{"compound": "KLiF2", "space_group": "Pna21", "method": "DFT-r2SCAN", "unit cell volume (16 atoms) [Å³]": 223.8}
{"compound": "L12 Pt3Sn", "method": "PET-OMAD-S (machine-learned potential)", "unit cell volume [Å³]": 64.17, "number of formula units Z": 1}
{"compound": "HgZn5Te6", "space_group": "C222", "method": "PET-MAD-S 1.6 (machine-learned potential)", "unit-cell volume [Å³]": 710.3, "number of atoms in the cell": 24}
{"compound": "orthorhombic CuFeGe", "space_group": "Cmcm, no. 63", "method": "DFT-HSE06", "cell volume (Z = 4) [Å³]": 162.6}
{"compound": "orthorhombic Ge2Ta", "space_group": "Fddd, no. 70", "method": "DFT-r2SCAN", "cell volume [Å³]": 388.5, "number of atoms in the cell": 24, "volume per atom [Å³]": 16.19}
{"compound": "zinc-blende GaSb", "space_group": "F-43m", "method": "rev-vdW-DF2", "unit cell volume [Å³]": 241.3, "number of atoms in the cell": 8}
{"compound": "YAu3O3", "space_group": "P21/m", "method": "DFT-r2SCAN", "volume of the unit cell (Z = 10) [Å³]": 1035}
{"compound": "tetragonal B2Ta", "space_group": "I41/amd, no. 141", "method": "DFT-r2SCAN", "unit cell volume (Z = 4) [Å³]": 109.2, "volume per atom [Å³]": 9.100}
{"compound": "orthorhombic Cd3HgTe4", "space_group": "Pmm2, no. 25", "method": "DFT-PBEsol", "volume of the unit cell (8 atoms) [Å³]": 274.5, "volume per atom [Å³]": 34.31}
{"compound": "cubic Ga16Hf6Pd7", "space_group": "Fm-3m, no. 225", "method": "DFT-r2SCAN", "volume of the unit cell (116 atoms) [Å³]": 1884}
{"compound": "monoclinic Al2GaInSe3Te", "space_group": "Cm, no. 8", "method": "PET-OMat-S+D3(BJ) (machine-learned potential)", "cell volume (16 atoms) [Å³]": 435.9, "volume per atom [Å³]": 27.25}
{"compound": "tetragonal MoNb5Sn2", "space_group": "P-4m2, no. 115", "method": "DFT-PBEsol", "conventional cell volume (Z = 1) [Å³]": 142.4}
{"compound": "cubic O12Sr4Ti3Zr", "space_group": "Im-3m, no. 229", "method": "DFT-PBE", "unit-cell volume [Å³]": 511.4, "number of formula units Z": 2}
{"compound": "orthorhombic O4PtSn", "space_group": "Pmn21, no. 31", "method": "DFT-r2SCAN", "unit cell volume [Å³]": 136.9, "number of atoms in the cell": 12, "volume per atom [Å³]": 11.41}
{"compound": "monoclinic Cs3NiO3", "space_group": "P21/m, no. 11", "method": "DFT-r2SCAN", "unit-cell volume [Å³]": 371.6, "number of atoms in the cell": 14, "volume per atom [Å³]": 26.54}
{"compound": "InGa2As3", "space_group": "P3m1", "method": "DFT-PBEsol", "unit cell volume (Z = 2) [Å³]": 294.4}
{"compound": "NaAu", "space_group": "Fd-3m", "method": "DFT (LDA)", "unit cell volume [Å³]": 296.7, "number of formula units Z": 8}
{"compound": "monoclinic As2Ga2In2PSb", "space_group": "C2, no. 5", "method": "CHGNet 0.3.0 (machine-learned potential)", "cell volume V [Å³]": 432.1, "number of atoms in the cell": 16}
{"compound": "rock-salt HfN", "space_group": "Fm-3m, no. 225", "method": "r2SCAN+SOC", "unit-cell volume [Å³]": 92.55, "number of atoms in the cell": 8}
{"compound": "AlPtNi12Cu2", "space_group": "I4/mmm", "method": "DFT-PBEsol", "cell volume [Å³]": 349.5, "number of formula units Z": 2, "volume per atom [Å³]": 10.92}
{"compound": "hexagonal HgSb3Zr5", "space_group": "P63/mcm, no. 193", "method": "DFT-r2SCAN", "cell volume V (18 atoms) [Å³]": 392.9}
{"compound": "K2NiF4-type K2CoF4", "space_group": "I4/mmm", "method": "DFT (LDA)", "unit-cell volume (Z = 2) [Å³]": 197.1}
{"compound": "monoclinic Co2FeNi2Pt4", "space_group": "Cm, no. 8", "method": "DFT-r2SCAN", "unit cell volume [Å³]": 236.8, "number of formula units Z": 2, "volume per atom [Å³]": 13.16}
{"compound": "cubic In2LiPd", "space_group": "Fm-3m, no. 225", "method": "WC", "conventional cell volume (Z = 4) [Å³]": 283.2, "volume per atom [Å³]": 17.70}
{"compound": "rhombohedral BaO8S2Zn", "space_group": "R-3, no. 148", "method": "DFT-PBEsol", "cell volume (hexagonal axes) [Å³]": 451.2, "number of formula units Z": 3}
{"compound": "monoclinic MnO6P2", "space_group": "C2/c, no. 15", "method": "r2SCAN+U", "cell volume V (72 atoms) [Å³]": 915.1, "volume per atom [Å³]": 12.71}
{"compound": "cubic perovskite CsCaCl3", "space_group": "Pm-3m", "method": "HSEsol", "conventional cell volume (5 atoms) [Å³]": 153.8, "volume per atom [Å³]": 30.75}
{"compound": "tetragonal As2S4Si", "space_group": "P-421m, no. 113", "method": "r2SCAN+rVV10", "unit cell volume [Å³]": 356.7, "number of formula units Z": 2}
{"compound": "monoclinic Ag3AlSe3", "space_group": "P21/c, no. 14", "method": "r2SCAN+rVV10", "conventional cell volume [Å³]": 643.7, "number of formula units Z": 4, "volume per atom [Å³]": 22.99}
{"compound": "L21 AlCrFe2", "method": "DFT-r2SCAN", "unit cell volume [Å³]": 192.3, "number of atoms in the cell": 16}
{"compound": "monoclinic Al2In3P5", "space_group": "C2/m, no. 12", "method": "PET-OMat-S (machine-learned potential)", "volume of the unit cell (20 atoms) [Å³]": 382.9}
{"compound": "cubic PdPtSi", "space_group": "F-43m, no. 216", "method": "DFT-r2SCAN", "conventional cell volume [Å³]": 184.1, "number of formula units Z": 4}